1. orthorhombic GdAu(010) (space group Cmcm, orthorhombic): DFT-r2SCAN (remark: on (010), O next to Gd, H to Au and Gd) barrier to splitting adsorbed H2O in r2SCAN 0.14 eV, transition-state energy for splitting H2O in r2SCAN -0.773 eV